Computed values

DFT-HSE06 run on ZrTaNiSi3 [Amm2, no. 38] finished: conventional cell volume (Z = 2) = 184.8 Å³
DFT-r2SCAN run on corrugated-layer lithium iron(III) oxide finished: cell volume = 71.44 Å³, number of atoms in the cell = 8, volume per atom = 8.930 Å³
PET-OMat-S (machine-learned potential) run on Ga4PNSb2 [I-4, no. 82] finished: unit cell volume (16 atoms) = 347.2 Å³
HSE12s run on YCo2P2 [I4/mmm, no. 139] finished: conventional cell volume = 137.0 Å³, number of atoms in the cell = 10
DFT-PBEsol run on TaPd7 [Fm-3m, no. 225] finished: unit cell volume (Z = 4) = 473.5 Å³
vdW-DF-cx run on CaIrMnSi2 [I-4m2] finished: unit cell volume = 163.2 Å³, number of formula units Z = 2, volume per atom = 16.32 Å³
DFT-HSE06 run on Zn3CdHg2Se4Te2 [Cm, no. 8] finished: conventional cell volume (24 atoms) = 673.1 Å³
DFT-r2SCAN run on HfNbB2 [R-3m, no. 166] finished: volume of the unit cell (hexagonal axes, Z = 3) = 156.7 Å³, volume per atom = 13.06 Å³
DFT-r2SCAN run on Ba7Rh13 [P-3m1, no. 164] finished: cell volume V = 426.4 Å³, number of formula units Z = 1
DFT-r2SCAN run on Sb6S2Te7 [C2/m, no. 12] finished: unit cell volume = 978.1 Å³, number of atoms in the cell = 30
r2SCAN+U run on Cs4FeRuO6 [Amm2, no. 38] finished: unit-cell volume = 478.8 Å³, number of formula units Z = 2, volume per atom = 19.95 Å³
DFT-PBEsol run on SrPt2Cd3 [P6/mmm, no. 191] finished: volume of the unit cell (6 atoms) = 128.5 Å³
DFT-PBEsol run on CoNi2Zn [P4mm, no. 99] finished: unit-cell volume = 43.75 Å³, number of formula units Z = 1
HSE06+D3 run on copper aluminate spinel finished: conventional cell volume = 516.3 Å³, number of atoms in the cell = 56
DFT (LDA) run on Au3AsS3 [R3c, no. 161] finished: unit cell volume (hexagonal axes, 42 atoms) = 813.4 Å³
EAM (force field) run on W7Co [Im-3m, no. 229] finished: unit cell volume (16 atoms) = 248.9 Å³
r2SCAN+rVV10 run on Li7Cu2N3 [R-3m, no. 166] finished: unit cell volume (hexagonal axes) = 381.6 Å³, number of formula units Z = 3
DFT-r2SCAN run on MgGa2 [P6/mmm] finished: unit cell volume = 54.15 Å³, number of atoms in the cell = 3
DFT-r2SCAN run on SrMgAl4 [P6/mmm, no. 191] finished: volume of the unit cell (6 atoms) = 134.3 Å³
DFT-PBEsol run on rutile niobium dioxide [P4_2/mnm, no. 136] finished: conventional cell volume = 69.50 Å³, number of atoms in the cell = 6
mBEEF run on CaHfNi2 [P4/mmm, no. 123] finished: unit cell volume (Z = 1) = 71.56 Å³
DFT-r2SCAN run on SrLa4Pt4 [I4/m] finished: volume of the conventional unit cell = 553.9 Å³, number of atoms in the cell = 18
DFT-HSE06 run on RbTlSn2Cl6 [R3] finished: unit cell volume (hexagonal axes) = 1090 Å³, number of atoms in the cell = 30
DFT-PBEsol run on Ag3BiO3 [R3c, no. 161] finished: unit cell volume (hexagonal axes, Z = 6) = 681.9 Å³
rMS-RPBEl run on InAlGa2Se6 [Cm, no. 8] finished: unit cell volume (20 atoms) = 489.7 Å³
DFT-PBEsol run on SmRuGe [P4/nmm, no. 129] finished: cell volume = 122.3 Å³, number of atoms in the cell = 6
DFT-r2SCAN run on ZrNbN2 [Pmma, no. 51] finished: unit cell volume (Z = 2) = 90.64 Å³
GFN1-xTB (tight binding) run on zinc-blende boron phosphide finished: cell volume V = 95.75 Å³, number of atoms in the cell = 8
SevenNet-0 (machine-learned potential) run on NaBaTi2O6 [P4/mmm, no. 123] finished: cell volume = 125.0 Å³, number of formula units Z = 1
DFT-HSE06 run on RaSrBr4 [R-3m, no. 166] finished: conventional cell volume (hexagonal axes) = 675.9 Å³, number of formula units Z = 3
TM run on InGaAl3Sb5 [Imm2, no. 44] finished: unit cell volume = 597.3 Å³, number of atoms in the cell = 20
vdW-DF3-opt2 run on cotunnite-type lead dibromide finished: unit cell volume = 362.8 Å³, number of formula units Z = 4